At the DFT (r2SCAN) level, rhombohedral GaIn3Rh3 (No. 166) shows an interband ε_2 at 0.5 eV of 96, an interband ε_2 at 0.75 eV of 78, an interband ε_2 at 1 eV of 25, an interband ε_2 at 1.25 eV of 18, an interband ε_2 at 1.5 eV of 18 and an interband ε_2 at 2 eV of 14.

At the DFT (r2SCAN) level, cubic AlAuCuPd (No. 216) shows an interband ε_2 at 3 eV of 4.3 and an interband ε_2 at 5 eV of 5.3.

According to DFT (r2SCAN), trigonal GaZn6Au10 (No. 162) has an interband ε_2 at 3 eV of 7.4 and an interband ε_2 at 5 eV of 4.0.

According to DFT (r2SCAN), rhombohedral AlZnCu2Y4 (No. 166) has an interband ε_2 at 0.5 eV of 55, an interband ε_2 at 0.75 eV of 24, an interband ε_2 at 1 eV of 16, an interband ε_2 at 1.25 eV of 15, an interband ε_2 at 1.5 eV of 16 and an interband ε_2 at 2 eV of 14.